DFT results

PbScO2F (space group P21/m, monoclinic) was studied in SevenNet-0 (machine-learned potential), where its lowest ω_opt(Γ) (< 0 if imaginary) equals 57.89 cm^-1. Within DFT (PBEsol), AuAsTe4 (space group C2/m) (+1.5% uniaxial strain along [100]) is found to have a lowest ω_opt(Γ) (< 0 if imaginary) of 45.26 cm^-1.